First-principles data

Q: What does GGA-PBEsol give for orthorhombic K1 La1 O6 Ti2 [Amm2, No. 38] (with the lattice vectors of KLaHf2O6)?
A: The hole effective mass (harmonic mean over directions) is 1.377 m₀.

Q: What does r2SCAN+U give for rhombohedral As1 K1 Ni1 O4 [R-3, No. 148] (T = 300 K)?
A: The lattice thermal conductivity is 4.9 W/(m·K), the lattice thermal conductivity κ_l in the absence of isotopic disorder is 4.9 W/(m·K), the lattice contribution to the thermal conductivity with 100 nm grains is 3.0 W/(m·K), the thermal diffusivity of the lattice is 2.3 mm²/s, the C_V is 2.15 MJ/(m³ K) and the anharmonic linewidth/frequency (heat-capacity-weighted, %) is 1.9.

Task: estimate the HSE06 + SOC result for MgHgSe2 [Cm].
Answer: n_i at 900 K 3.8e+15 cm^-3

Task: estimate the r²SCAN result for rhombohedral Er1 Li1 S2 [R-3m, No. 166].
Answer: in-plane electron effective mass m*_ab 0.43 m₀ and m_e* along c 0.56 m₀

Q: What does AM05 give for rhombohedral Mo1 V4 [R-3m, No. 166]?
A: The lowest Γ-point phonon frequency excluding acoustic modes (imaginary reported as negative) is 215.4 1/cm.

Task: estimate the r²SCAN result for tetragonal Nb4 Pd1 Ta5 [P4/mmm, No. 123].
Answer: unscreened Drude plasma frequency ħω_p 5.83 eV, smallest principal Drude plasma energy ħω_p 4.49 eV, ħω of the lowest plasmon 13.66 eV, plasmonic figure of merit −ε′/ε″ at 633 nm 0.41, α_s (opaque sample) 32 % and luminous transmittance of a 10 nm thick film 26 %

Task: estimate the HSE06 + SOC result for a Ge0.125Si0.875/Si0.25Ge0.6875Sn0.0625 heterostructure on Ge(110).
Answer: CBO (second layer − the first layer) 0.403 eV, VBO (first layer − the second layer) -0.393 eV, calculated band gap of the first layer 0.824 eV and calculated band gap of the second layer 0.834 eV

Q: What does r²SCAN give for orthorhombic Au2 La1 Sb1 [Pmmn, No. 59]?
A: The volumetric mass density is 11.2 g/cm3.

Q: What does r²SCAN give for orthorhombic Ca2 Cl5 Rb1 [Immm, No. 71] ([010]–[100] shear strain: +3.6%) (remark: without LO-TO splitting)?
A: The highest Γ-point phonon frequency is 256 1/cm.

Task: estimate the r²SCAN result for RbDy(SO4)2 [Pnna].
Answer: occupation n_2p per O atom 4.9 and centroid of the occupied O 2p PDOS (E_VBM = 0) -2.67 eV

Q: What does r²SCAN give for orthorhombic Nb3 Ru2 Ta3 [Immm, No. 71]?
A: The CIELAB lightness L* is 80, the CIELAB a* (+ red, − green) is 1, the CIELAB b* is 2 and the CIE 1976 a,b chroma is 2.

Task: estimate the r²SCAN result for tetragonal As2 Co3 Pd1 [P4mm, No. 99].
Answer: K_0 162 GPa

Q: What does r²SCAN give for rhombohedral C1 Hf2 O1 [R-3m, No. 166]?
A: The formation energy per atom is -1.89 eV atom⁻¹.

Q: What does r2SCAN shifted to the HSE06 gap give for TlBa2YF8 [I-4m2]?
A: The lowest photon energy with direct absorption coefficient α_dir ≥ 1 μm⁻¹ is 6.01 eV, the calculated absorption edge offset above E_g is 0.19 eV, the lowest photon energy with direct absorption coefficient α_dir ≥ 10 μm⁻¹ is 6.01 eV, the direct-transition absorption coefficient α(589 nm) is 0.00 per μm and the ideal solar cell efficiency for a 0.5 μm thick absorber with direct absorption only is 0.0 %.

Task: estimate the r2SCAN+rVV10 result for hexagonal Ba1 Pt1 Sb1 [P-6m2, No. 187].
Answer: volume per atom 29.3 Å³/atom

Q: What does r²SCAN give for Pd4Au5Bi [C2/m]?
A: The electric field gradient V_zz at Bi is 63.3 ×10²¹ V/m², the electric field gradient asymmetry η at the bismuth nucleus is 0.09, the absolute value of the nuclear quadrupole coupling constant of bismuth is 646 MHz and the highest Bi NQR frequency is 108 MHz.

Q: What does HSE06 + SOC give for holes in Ca4SbPO [I4mm]?
A: The maximum S²σ/τ at 300 K for abs(S) ≥ 100 μV/K is 4.3 ×10¹⁰ W/(m K² s) and the maximum S²σ/τ at 600 K for abs(S) ≥ 100 μV/K is 21 ×10¹⁰ W/(m K² s).

Q: What does r²SCAN give for hexagonal Ag1 Mg6 Sn1 [P-6m2, No. 187]?
A: The volume per atom is 21.0 Å³/atom.

Q: What does PET-MAD-S 1.6 (machine-learned potential) give for tetragonal Cd4 Po2 S1 Se1 [I-4, No. 82]?
A: The K_0 is 43 GPa.

Q: What does r2SCAN+rVV10 give for trigonal Co1 Ga2 S4 [P-3m1, No. 164]?
A: The calculated electronic band gap is 0.56 eV.

Q: What does HSE give for a random alloy of Zn0.933Ca0.067Se [F-43m]?
A: The calculated band gap with SOC is 2.33 eV and the calculated band-gap bowing is 1.38 eV.

Task: estimate the r²SCAN result for orthorhombic Al1 Ga1 Mn2 [Pmmm, No. 47].
Answer: reflectance at a wavelength of 450 nm 45 %, reflectance at a wavelength of 550 nm 47 %, reflectance at a wavelength of 633 nm 50 % and reflectance at a wavelength of 650 nm 51 %

Task: estimate the r²SCAN result for monoclinic Bi1 Pt1 Si1 [C2/m, No. 12].
Answer: CIELAB lightness L* 80, CIELAB a* (+ red, − green) -3, CIELAB b* 3 and CIE 1976 a,b chroma 4

Q: What does SevenNet-l3i5 (machine-learned potential) give for rhombohedral In1 S1 Ti2 [R3m, No. 160]?
A: The formation energy per atom is -0.84 eV atom⁻¹.

Q: What does SOGGA11 give for hexagonal C1 Ge1 V2 [P63/mmc, No. 194]?
A: The volume per atom is 12.4 Å³/atom.

Task: estimate the r²SCAN result for trigonal Ga2 Mg1 Pd2 Sr1 [P-3m1, No. 164] (remark: metallic, and in good metals electrons carry most of the heat).
Answer: bulk/shear modulus ratio 2.32, speed of longitudinal sound waves 4.18 km/s, shear-wave speed c_s 2.18 km/s, average sound velocity 2.44 km/s, Debye temperature θ_D 266 K and κ_L,min 0.64 W/(m·K)

Q: What does r2SCAN+U give for tetragonal Cr2 O6 Sr3 [I4/mmm, No. 139]?
A: The 1D u_rms(Sr) at 298 K is 0.076 Å, the 1D u_rms(Cr) at 298 K is 0.059 Å and the 1D u_rms(O) at 298 K is 0.088 Å.

Task: estimate the SevenNet-l3i5 (machine-learned potential) result for orthorhombic Ca1 Cu1 La1 [Cmcm, No. 63].
Answer: formation energy per atom -0.15 eV atom⁻¹

Task: estimate the r²SCAN result for Ag3CuS2 [I41/a] (+0.8% biaxial strain in the (001) plane).
Answer: electron effective mass 0.45 m₀

Q: What does r²SCAN give for rhombohedral Cr3 Mg2 S8 Sc1 [R-3m, No. 166]?
A: The rigidity modulus is 33 GPa and the elastic modulus (E) is 87 GPa.

Task: estimate the r²SCAN result for monoclinic Ba3 Br2 O6 Se2 [C2/c, No. 15].
Answer: effective mass m_n* for electrons 9° away from [101] 0.80 m₀, effective mass m_n* for electrons 7° away from [10−1] 1.3 m₀ and b-axis electron effective mass 1.4 m₀

Q: What does r2SCAN+rVV10 give for monoclinic As1 Ba6 Cl3 S2 [C2/m, No. 12]?
A: The volume per atom is 32.9 Å³/atom.